1. CuBF4 in P21/c: r2SCAN me* along b 1.0 m_0, electron effective mass me* along the a direction 1.1 m_0, out-of-plane (⊥ ab) electron effective mass m* 1.5 m_0